Simulation summary

Compound	Space group	Functional	Bulk modulus [GPa]
monoclinic ordered Rb0.5Li0.5F	C2/c	r2SCAN meta-GGA	36
monoclinic Y2RhGa	P21/m	r2SCAN meta-GGA	80
monoclinic AlGaNb2O8	Cm	PET-MAD-S 1.6 (machine-learned potential)	178
triclinic Ca3Fe4V6O24	P-1	r2SCAN+U	92
Sr3Au11	Immm	r2SCAN meta-GGA	86
CsCl-type TmCd	-	r2SCAN meta-GGA	67
orthorhombic KEr2CuSe4	Cmcm	r2SCAN meta-GGA	51
hexagonal YZnSn	P63/mmc	r2SCAN meta-GGA	71